NaSH·H2O (C2/m) by r2SCAN+rVV10 shifted to the HSE06 gap → direct absorption edge (α = 1 μm⁻¹) 4.86 eV, theoretical E_onset − Eg 0.08 eV, direct absorption edge (α = 10 μm⁻¹) 5.79 eV, α_dir(589 nm) 0.00 per μm, ideal solar cell efficiency for a 0.5 μm thick absorber with direct absorption only 0.0 %